Simulation summary

At the r2SCAN level, TmTl3 in Pm-3m shows an EFG V_zz (Tm) of 0.00 ×10²¹ V/m², an EFG V_zz (Tl) of 28.7 ×10²¹ V/m² and an electric field gradient asymmetry η at the thallium nucleus of 0.00.
According to r²SCAN+rVV10, Ta2NbSe2S4 in Cm has an E_f of -1.13 eV per atom.
At the r²SCAN + spin-orbit coupling level, LuAuGe in P6_3mc (remark: The undoped crystal's own electrons and holes change the coefficient by 10 μV/K or more up to 10²⁰ per cm³ at 300 K, up to 10²⁰ at 600 K and up to 10²⁰ at 900 K, and the second set's often at heavier doping and lower temperature too. Those values, of which some even have their sign reversed, hang on the overlap, and on giving electrons and holes the same relaxation time. r2SCAN can close a real gap) shows an undoped electrical conductivity over relaxation time at 300 K of 31 ×10¹⁸ per Ω m s, an undoped electrical conductivity over relaxation time at 600 K of 35 ×10¹⁸ per Ω m s and an undoped electrical conductivity over relaxation time at 900 K of 41 ×10¹⁸ per Ω m s.
According to r2SCAN, Y2Ni in C2/m has a stiffness coefficient c44 of 29.4 GPa, a stiffness coefficient c55 of 26.9 GPa, a stiffness coefficient c66 of 29.0 GPa, a stiffness coefficient c15 of -2.0 GPa, a stiffness coefficient c25 of 0.0 GPa and a stiffness coefficient c35 of 7.4 GPa.
At the r²SCAN+rVV10 shifted to the HSE06 gap level, Ba3Te2F2 in C2/m shows a 589 nm index of refraction with vibration direction approximately normal to (100) of 2.28, an index of refraction along b at a wavelength of 589 nm of 2.40 and a refractive index n for 589 nm light polarised at 10° to the c axis of 2.49.
At the a learned potential, on a structure that the potential relaxed and DFT didn't level, ScNi2Al2Si in I4/mmm shows a mean atomic volume of the structure optimised with a machine-learned potential and not with DFT of 14.22 Å^3/atom, a formation energy from a machine-learning potential on its own relaxed structure without DFT relaxation of -0.494 eV per atom and an energy relative to competing phases from a machine-learning potential, on a geometry optimized with the potential but not with DFT of 242 meV per atom.
According to r2SCAN, marcasite lithium superoxide (evaluated at temperature T = 300 K) has a frequency below which phonons contribute 50% of κ_L in 100 nm grains of 136 1/cm and a frequency below which phonons contribute 90% of κ_L in 100 nm grains of 295 1/cm.
At the HSE06 level, Ni on Bi's site in Bi12SiO20 in I23 shows a (0/−) CTL above the VBM of 0.65 eV, a (0/−) CTL below the CBM of 2.96 eV, a (−/2−) CTL above the VBM of 3.21 eV and a (−/2−) CTL below the CBM of 0.40 eV.